{"formula": "SrLaBiZrO6", "sg": "R3, rhombohedral", "xc": "HSE06", "unit-cell volume (hexagonal axes) [Å³]": 479.7, "number of formula units Z": 3}
{"formula": "K3Sm2HoO6", "sg": "C2/m, monoclinic", "xc": "r2SCAN", "volume of the conventional unit cell (24 atoms) [Å³]": 399.1, "volume per atom [Å³]": 16.63}
{"formula": "LiPdGa2", "sg": "Fm-3m, cubic", "xc": "r2SCAN", "volume of the conventional unit cell [Å³]": 227.8, "number of formula units Z": 4}
{"formula": "Pb6MoW3O18", "sg": "R3", "xc": "PBEsol", "cell volume (hexagonal axes) [Å³]": 1310, "number of formula units Z": 3, "volume per atom [Å³]": 15.60}
{"formula": "LaPt", "sg": "P63/mmc", "xc": "MACE-MPA-0 (machine-learned potential)", "cell volume V [Å³]": 108.7, "number of formula units Z": 2, "volume per atom [Å³]": 27.17}
{"formula": "Ba2Sn2Se3Te3", "sg": "P-6m2, hexagonal", "xc": "PBEsol", "unit cell volume [Å³]": 327.4, "number of formula units Z": 1}
{"formula": "TaRuIrAl", "sg": "Pmmm, orthorhombic", "xc": "SevenNet-l3i5 (machine-learned potential)", "unit cell volume (4 atoms) [Å³]": 59.92}
{"formula": "InAlSb2", "sg": "P3m1", "xc": "PBEsol", "conventional cell volume [Å³]": 127.4, "number of formula units Z": 1}
{"formula": "U2N2Se", "sg": "P-3m1, trigonal", "xc": "r2SCAN", "conventional cell volume (Z = 1) [Å³]": 89.55}
{"formula": "InB3N2P2", "sg": "Cm, monoclinic", "xc": "PBEsol", "cell volume (Z = 4) [Å³]": 415.7}
{"formula": "Sc3WO", "sg": "Pm-3m, cubic", "xc": "r2SCAN", "conventional cell volume [Å³]": 82.58, "number of formula units Z": 1}
{"formula": "NaAg4P2", "sg": "R-3m", "xc": "PBEsol", "unit-cell volume (hexagonal axes, Z = 3) [Å³]": 388.7}
{"formula": "GeWO5", "sg": "Pmc2_1, orthorhombic", "xc": "r2SCAN", "unit cell volume [Å³]": 377.2, "number of formula units Z": 4}
{"formula": "Mo2WNi3AlGe2", "sg": "Pm, monoclinic", "xc": "SevenNet-0 (machine-learned potential)", "remark": "doubtful: it relaxed to a cell whose proportions differ from the given one's by over 8%", "volume of the conventional unit cell [Å³]": 123.4, "number of atoms in the cell": 9}
{"formula": "KErTe2", "sg": "R-3m, rhombohedral", "xc": "PBEsol", "cell volume V (hexagonal axes, 12 atoms) [Å³]": 411.6, "volume per atom [Å³]": 34.30}
{"formula": "Sc6Co3AsP2", "sg": "C2, monoclinic", "xc": "r2SCAN", "cell volume [Å³]": 401.6, "number of formula units Z": 2, "volume per atom [Å³]": 16.73}
{"formula": "MoAlB4", "sg": "P6/mmm", "xc": "r2SCAN", "volume of the unit cell (Z = 1) [Å³]": 51.48}
{"formula": "AgCuIn2S4", "sg": "I-4, tetragonal", "xc": "r2SCAN+rVV10+SOC", "unit-cell volume [Å³]": 359.9, "number of formula units Z": 2, "volume per atom [Å³]": 22.50}
{"formula": "IrPd7", "sg": "Fm-3m", "xc": "vdW-DF2", "unit cell volume [Å³]": 536.7, "number of atoms in the cell": 32, "volume per atom [Å³]": 16.77}
{"formula": "HfV2C2", "sg": "R-3m, rhombohedral", "xc": "PBEsol", "cell volume V (hexagonal axes) [Å³]": 170.5, "number of formula units Z": 3}
{"formula": "Sr2PtCd3Ga4", "sg": "P-4m2, tetragonal", "xc": "PBEsol", "unit-cell volume [Å³]": 221.8, "number of atoms in the cell": 10}
{"formula": "Sc2Se2Te", "sg": "R-3m, rhombohedral", "xc": "rVV10", "volume of the unit cell (hexagonal axes, Z = 3) [Å³]": 403.7, "volume per atom [Å³]": 26.92}
{"formula": "HfZrN2O", "sg": "I4mm", "xc": "SevenNet-0+D3(BJ) (machine-learned potential)", "volume of the conventional unit cell (Z = 2) [Å³]": 175.8}
{"formula": "Cd2Ga3P3Se2", "sg": "Pca2_1, orthorhombic", "xc": "r2SCAN+rVV10", "unit-cell volume [Å³]": 914.4, "number of formula units Z": 4}